DFT results

- InGa2N3 [No. 9]: r2SCAN meta-GGA electron effective mass m_n* (density of states) 0.12 m_0, effective density of states in the conduction band at 300 K 1e+18 cm^-3, ΔE to next CB 3.13 eV, m_h* 1.0 m_0, valence band DOS mass 2.1 m_0, effective density of states at the valence band edge at 300 K 7.5e+19 cm^-3
- BaAgZn [No. 187], (0001) facet, a half layer of Ba termination above AgZn: r2SCAN meta-GGA surface energy σ 0.70 J m⁻²
- OsNbO4 [No. 18]: r2SCAN meta-GGA D_calc 8.75 g/cm3, energy relative to the most stable decomposition products 87 meV atom⁻¹, energy of cohesion 6.31 eV atom⁻¹
- MnGe2 [I4/mcm]: r2SCAN meta-GGA D_calc 7.28 g/cm3, energy relative to the most stable decomposition products 172 meV atom⁻¹, energy of cohesion 3.59 eV atom⁻¹, N(E_F) 0.46 per eV per atom
- Cs3CdH5 [No. 140]: MACE-MPA-0 (machine-learned potential) volume 24.9 Å3/atom
- CaPb2SnBr8 [No. 10]: r2SCAN+rVV10 V_zz(Ca) -0.59 ×10²¹ V/m², EFG asymmetry parameter η at the Ca site 0.69, magnitude of C_Q(Ca) 0.586 MHz, highest zero-field quadrupole resonance frequency of the Ca nuclei 0.119 MHz, V_zz(Pb) -4.33 ×10²¹ V/m², EFG asymmetry parameter η at the Pb site 0.56
- Ag2ZrAl [No. 225]: r2SCAN meta-GGA (remark: metallic, and in good metals electrons carry most of the heat) Pugh's ratio B/G 4.59, longitudinal speed of sound 4.56 km/s, shear sound velocity 1.87 km/s, average sound speed v_avg 2.12 km/s, Debye temperature (Θ_D) 241 K, minimum lattice thermal conductivity κ_min 0.67 W m⁻¹ K⁻¹
- Ca3Sb2Te2S4 [No. 166]: r2SCAN and r2SCAN+rVV10 high-frequency dielectric constant 9.55, ionic permittivity 27.3, optical refractive index 3.09, optical birefringence 0.704, normal-incidence reflectance below the band gap 0.261, α_el 51.0 Å³ per formula unit
- Ni3FeGaTcO8 [No. 160]: r2SCAN+U magnetization M 0.29 μB per atom
- BaAgCuF6 [No. 5]: r2SCAN with spin–orbit coupling spin part of the magnetisation 0.16 T
- Ca6SiGeO2 [P4/mmm], 1 + 1 superlattice: GGA-PBEsol volume 20.3 Å3/atom
- CuIn5S8 [No. 216], (1 1 0) facet, a half layer of In2S4 termination above CuIn3S4, from the bulk band edges: HSE06 hybrid DFT surface ionisation energy 6.37 eV
- ordered SnTe0.75Se0.25 [No. 6], temperature: 900, bands: hse06, carriers: electrons, doping: 19: r2SCAN's bands fitted to HSE06's (with spin-orbit coupling) HSE06+SOC band gap of the bands used 0.64 eV
- BaAg2GeSe4 [I222]: HSE06 hybrid DFT high-frequency dielectric constant 6.62, optical refractive index 2.57, optical birefringence 0.227, normal-incidence reflectance below the band gap 0.194, α_el 32.8 Å³ per formula unit
- CuAl [No. 19]: r2SCAN meta-GGA mean Bader atomic volume of copper 17.2 Å³, mean Bader atomic volume of aluminum 9.4 Å³
- Ag7O8(NO3) [No. 42]: r2SCAN meta-GGA mean Bader atomic volume of silver 15.3 Å³, mean Bader atomic volume of nitrogen 5.8 Å³, mean Bader atomic volume of oxygen 11.7 Å³
- NiAs-type TiSb [P63/mmc]: r2SCAN meta-GGA interband ε_2 averaged over 800–2500 nm 22
- La4Ir2Se [No. 166]: r2SCAN+rVV10 mean Bader atomic volume of lanthanum 27.2 Å³, mean Bader atomic volume of iridium 33.5 Å³, mean Bader atomic volume of selenium 34.0 Å³
- AgCrHfS4 [No. 3]: r2SCAN meta-GGA E_above_hull 24 meV atom⁻¹, energy of cohesion 4.68 eV atom⁻¹, D_calc 5.40 g/cm3, formation energy per atom including spin-orbit coupling -1.172 eV atom⁻¹
- Ti5Ge [No. 189]: r2SCAN meta-GGA elastic modulus c11 183 GPa, elastic modulus c12 102 GPa, elastic modulus c13 81.7 GPa, elastic modulus c33 207 GPa, elastic modulus c44 71.2 GPa
- SrYAuTe3 [No. 62]: r2SCAN+rVV10 ΔH_f -1.39 eV atom⁻¹
- BaLaCu2Ge2 [No. 99]: GGA-PBEsol ρ(300 K) 53.2 μΩ-cm
- a-P0.7Ta0.3O2.5/GaN insulator-semiconductor interface: r2SCAN with hybrid band edges (remark: a learned potential made the glass; this method failed a lab check: barrier for electrons) conduction band offset (P0.7Ta0.3O2.5 minus GaN) 3.193 eV
- V4SnC2Se [No. 187]: SevenNet-l3i5 (machine-learned potential) compression modulus 160 GPa
- In5GaAs3Sb3 [P3m1]: DFT-LDA (remark: doubtful: it includes the strain energy of another functional's geometry) ΔH_f -0.10 eV atom⁻¹
- In2STe2 [I41md]: AM05 calculated minimum direct band gap 1.095 eV
- Ca3PuHf2N6 [C2/m]: r2SCAN meta-GGA E_above_hull 13 meV atom⁻¹, energy of cohesion 5.93 eV atom⁻¹, D_calc 8.15 g/cm3, formation energy per atom including spin-orbit coupling -1.695 eV atom⁻¹
- Sc6PtAg5 [Immm]: r2SCAN meta-GGA distance between the nearest scandium and platinum atoms 2.84 Å, distance between the nearest scandium and silver atoms 2.90 Å
- HfTaSe4 [No. 10], (0 0 1) facet: r2SCAN+rVV10 work function φ 5.27 eV
- Ca6Ga5Al [Cmmm]: r2SCAN meta-GGA Im ε_inter at ħω = 3 eV 9.3, Im ε_inter at ħω = 5 eV 4.3
- SrZn2MoN4 [No. 122]: r2SCAN meta-GGA volume 14.9 Å3/atom
- CaPdBN [P4/nmm]: r2SCAN meta-GGA magnitude of C_Q(B) 2.73 MHz, highest zero-field quadrupole resonance frequency of the B nuclei 1.36 MHz, V_zz(N) -3.86 ×10²¹ V/m², EFG asymmetry parameter η at the N site 0.00, magnitude of C_Q(N) 1.91 MHz, highest zero-field quadrupole resonance frequency of the N nuclei 1.43 MHz